Simulation summary

| compound | space group | system | theory | result |
|---|---|---|---|---|
| Pd$_{5}$Pt$_{2}$Ag$_{2}$ | No. 2 | - | r²SCAN | E_above_hull 34 meV atom⁻¹; cohesive energy of the solid 4.20 eV/atom; total density of states (TDOS) at E$_{F}$ 1.10 per eV per atom; bare Sommerfeld coefficient 23.40 mJ/(mol K²); ρ 13.6 g cm⁻³; SOC-corrected formation energy -0.027 eV/atom |
| InP$_{3}$O$_{9}$ | No. 9 | - | r²SCAN | C$_{V}$ at 50 K 35 J/(mol K); C$_{V}$ at 100 K 83 J/(mol K); C$_{V}$ at 200 K 157 J/(mol K); C$_{V}$ at 298 K 203 J/(mol K); C$_{V}$ at 600 K 273 J/(mol K); C$_{V}$ at 1000 K 303 J/(mol K) |
| Nb$_{2}$CoPt | No. 123 | - | r²SCAN | E_above_hull 56 meV atom⁻¹; cohesive energy of the solid 6.18 eV/atom; total density of states (TDOS) at E$_{F}$ 0.78 per eV per atom; bare Sommerfeld coefficient 7.36 mJ/(mol K²); ρ 11.86 g cm⁻³; SOC-corrected formation energy -0.365 eV/atom |
| MgPt$_{2}$Al$_{2}$ | No. 59 | - | r²SCAN | E_above_hull 80 meV atom⁻¹; cohesive energy of the solid 4.98 eV/atom; total density of states (TDOS) at E$_{F}$ 0.41 per eV per atom; bare Sommerfeld coefficient 4.85 mJ/(mol K²); ρ 9.39 g cm⁻³; SOC-corrected formation energy -0.911 eV/atom |
| CuAu-ordered Ga$_{0.5}$Al$_{0.5}$As | No. 115 | - | r²SCAN | vibrational contribution to the entropy at 50 K 5.6 J/(mol K); vibrational contribution to the entropy at 100 K 18.4 J/(mol K); vibrational contribution to the entropy at 200 K 41.6 J/(mol K); vibrational contribution to the entropy at 298 K 58.8 J/(mol K); vibrational contribution to the entropy at 600 K 91.8 J/(mol K); vibrational contribution to the entropy at 1000 K 117.0 J/(mol K) |
| Ba$_{3}$AlN$_{3}$ | No. 176 | - | r²SCAN | vibrational contribution to the entropy at 50 K 32.9 J/(mol K); vibrational contribution to the entropy at 100 K 81.9 J/(mol K); vibrational contribution to the entropy at 200 K 159.6 J/(mol K); vibrational contribution to the entropy at 298 K 215.6 J/(mol K); vibrational contribution to the entropy at 600 K 326.2 J/(mol K); vibrational contribution to the entropy at 1000 K 413.0 J/(mol K) |
| Rh$_{3}$Pt$_{4}$Cu$_{2}$ | No. 12 | - | r²SCAN | E_above_hull 46 meV atom⁻¹; cohesive energy of the solid 5.26 eV/atom; total density of states (TDOS) at E$_{F}$ 1.15 per eV per atom; bare Sommerfeld coefficient 24.39 mJ/(mol K²); ρ 16.01 g cm⁻³; SOC-corrected formation energy -0.061 eV/atom |
| Ti$_{4}$CoCu | No. 123 | lattice fixed to that of Ti$_{4}$CoAg | PBEsol+DMFT | electronic specific heat coefficient 15.048 mJ/(mol K²) |
| CeOsSi | No. 129 | - | r²SCAN | C$_{V}$ at 50 K 23.7 J/(mol K); C$_{V}$ at 100 K 44.7 J/(mol K); C$_{V}$ at 200 K 62.7 J/(mol K); C$_{V}$ at 298 K 68.7 J/(mol K); C$_{V}$ at 600 K 73.2 J/(mol K); C$_{V}$ at 1000 K 74.1 J/(mol K) |
| Mg$_{2}$Ir$_{5}$GaB$_{2}$ | No. 127 | - | r²SCAN | E_above_hull 0.0 meV atom⁻¹; cohesive energy of the solid 6.01 eV/atom; total density of states (TDOS) at E$_{F}$ 0.22 per eV per atom; bare Sommerfeld coefficient 5.3 mJ/(mol K²); ρ 14.15 g cm⁻³; SOC-corrected formation energy -0.562 eV/atom |
| Al$_{2}$PuAmO$_{6}$ | No. 8 | - | r²SCAN | cohesive energy of the solid 6.34 eV/atom; total density of states (TDOS) at E$_{F}$ 0.37 per eV per atom; bare Sommerfeld coefficient 8.7 mJ/(mol K²); ρ 10.02 g cm⁻³; SOC-corrected formation energy -3.363 eV/atom |
| monoclinic K$_{2}$TeBr$_{6}$ | - | - | a learned potential, quasi-harmonic to first order, at constant pressure, without any electrons' part, on a structure that the potential relaxed and DFT didn't | molar heat capacity C$_{p}$ at 300 K using a machine-learning force field 230.4 J/(mol K) |